DFT results

Compound	Space group	Functional	Result
Ba4InO8Ta	Cmmm, #65	HSE06 hybrid DFT	unit cell volume 461.4 Å³; number of atoms in the cell 28
Re2S3Se	P3m1, #156	rVV10	unit cell volume 114.3 Å³; number of atoms in the cell 6
ReMoSe4	P-6m2	rev-vdW-DF2	unit cell volume 121.7 Å³; number of formula units Z 1; volume per atom 20.29 Å³
AsCaCdH	P3m1, #156	r2SCAN meta-GGA	unit cell volume 80.84 Å³; number of formula units Z 1; volume per atom 20.21 Å³